Simulation summary

We ran r2SCAN+U+rVV10 on CdI6Mn2 (#12) and found that its effective hole mass parallel to b is 0.83 m₀, its m_h at 12° to the (001) plane normal is 6.3 m₀ and its hole effective mass at 12 degrees from the crystallographic a direction is 13 m₀. We ran PBEsol on Ti2Se (P63/mmc) (-1.2% biaxial strain in the (0001) plane) and found that its minimum optical phonon frequency ω_min at the Γ point (imaginary modes negative) is 97.09 1/cm. When BaMgO2 (P3121) (at 300 K) is calculated with r²SCAN, the κ_ph is 4.3 W/m-K, the κ_L (isotopically pure) is 4.3 W/m-K, the κ_lat (grain size 100 nm) is 2.6 W/m-K, the lattice thermal diffusivity is 2.1 mm²/s, the ρc_v is 2.01 MJ/(m³ K) and the heat-capacity-weighted anharmonic linewidth-to-frequency ratio in percent is 2.3. When BiGe2Sr2 (#65) is calculated with r2SCAN+rVV10, the C11 is 66.5 GPa, the C12 is 45.2 GPa, the C13 is 30.4 GPa, the C22 is 99.5 GPa, the C23 is 9.2 GPa and the C33 is 79.7 GPa. We ran r2SCAN+rVV10 on Cl3CsLi2 (#60) and found that its effective hole mass parallel to b is 1.1 m₀, its hole eff. mass (c direction) is 5.1 m₀ and its m_h* along a is 45 m₀. We ran r2SCAN+rVV10 on Br5La2 (#11) and found that its B/G ratio is 1.86, its longitudinal wave velocity is 3.15 km s⁻¹, its shear sound velocity is 1.76 km s⁻¹, its average acoustic velocity is 1.96 km s⁻¹, its Debye characteristic temperature is 184 K and its amorphous limit of the lattice thermal conductivity is 0.37 W/m-K. We ran r²SCAN on BaS3Sc2 (#164) and found that its C11 is 131 GPa, its C12 is 37.7 GPa, its C13 is 62.2 GPa, its C33 is 132 GPa, its C44 is 63.8 GPa and its C14 is 21.1 GPa. We ran r²SCAN on IrNbPtTi (#47) and found that its ΔE_f is -0.76 eV atom⁻¹. When FrRbTe5 (#8) is calculated with r2SCAN+rVV10, the ΔE_f is -0.64 eV atom⁻¹. We ran r2SCAN+U on BaLaMn2O5 (#123) and found that its intraband plasma frequency is 2.63 eV, its root-mean-square Fermi velocity is 6.66 ×10⁵ m/s, its ρλ is 47.2 ×10⁻¹⁶ Ω m², its lowest Drude plasma frequency is 0.02 eV, its largest principal plasma frequency is 3.22 eV and its best-axis ρλ is 31.5 ×10⁻¹⁶ Ω m². We ran r2SCAN+rVV10 with HSE06 band edges on a thulium-on-lead substitution in rock-salt lead(II) telluride (Fm-3m) (growth conditions giving the lowest defect formation energy) and found that its formation energy at the VBM for charge state +1 is -0.76 eV and its formation energy at the VBM for charge state 0 is 0.39 eV. When AlHfPdPt (#216) is calculated with r²SCAN, the partial DOS of Hf 5d states at E_F per eV and Hf atom is 0.73, the partial DOS of Pd 4d states at E_F per eV and Pd atom is 0.33, the partial DOS of Pt 5d states at E_F per eV and Pt atom is 0.31 and the partial DOS of Al 3p states at E_F per eV and Al atom is 0.38. We ran r²SCAN on YbClF (P4/nmm) and found that its rms displacement of Yb along c at 298 K is 0.097 angstrom, its u_rms,⊥c(Yb, 298 K) is 0.087 angstrom, its rms displacement of Cl along c at 298 K is 0.100 angstrom, its u_rms,⊥c(Cl, 298 K) is 0.102 angstrom, its rms displacement of F along c at 298 K is 0.102 angstrom and its u_rms,⊥c(F, 298 K) is 0.095 angstrom. We ran PBEsol on CdSe2Te6Zn7 (#25) (+0.8% biaxial strain in the (010) plane) (remark: without LO-TO splitting) and found that its highest phonon wavenumber at q = 0 (without LO–TO splitting) is 203 1/cm. When the (11-26) CaCo9Lu2 surface (#166) is calculated with r²SCAN, the surface energy is 1.79 J/m^2. When Zr2RuPdSb2 (I-42d) is calculated with r²SCAN, the Zr-projected ⟨ω_ph⟩ is 174 1/cm, the Ru-projected ⟨ω_ph⟩ is 178 1/cm, the Pd-projected ⟨ω_ph⟩ is 149 1/cm and the Sb-projected ⟨ω_ph⟩ is 147 1/cm. We ran r2SCANh on BiPbSbTe4 (#11) and found that its calculated direct band gap is 1.000 eV. We ran r2SCAN+U on CoF6Rh (#2) and found that its V/N is 12.1 Å^3/atom. We ran r²SCAN on Ca5In2Sn (#140) and found that its calculated E_g^SOC is 0.00 eV. When electrons as charge carriers in Cl6Cs2LiSc (#166) is calculated with HSE06+SOC (remark: The electrons are so heavy that they may hop rather than move in bands, which the calculation assumes), the maximum PF/τ at 300 K is 9.8 ×10¹⁰ W/(m K² s), the maximum PF/τ at 600 K is 10 ×10¹⁰ W/(m K² s) and the maximum PF/τ at 900 K is 9.1 ×10¹⁰ W/(m K² s). When Al2S4Te (#87) (at 300 K) is calculated with r²SCAN, the lattice thermal conductivity along the a axis within a single 100 nm grain is 3.4 W/m-K, the lattice thermal conductivity along the b axis within a single 100 nm grain is 3.4 W/m-K and the c-axis lattice thermal conductivity of a single 100 nm grain is 4.9 W/m-K. When t-barium tetrafluorostannate is calculated with r2SCAN+rVV10, the B/G ratio is 1.73, the longitudinal wave velocity is 3.41 km s⁻¹, the shear sound velocity is 1.95 km s⁻¹, the average acoustic velocity is 2.17 km s⁻¹, the Debye characteristic temperature is 252 K and the amorphous limit of the lattice thermal conductivity is 0.62 W/m-K. We ran HSE06 on CoMg2O6W (#146) and found that its calculated E_g^dir is 3.55 eV and its calculated E_g^SOC is 3.45 eV. When AmLi3Sb2 (#164) (at 300 K) is calculated with r²SCAN (remark: metallic, and in good metals electrons carry most of the heat; the lattice part leaves out scattering by electrons, so may be too high), the lattice thermal conductivity along the a axis is 4.5 W/m-K, the lattice thermal conductivity κ_l in the b direction is 4.5 W/m-K and the κ_L along c is 4.0 W/m-K.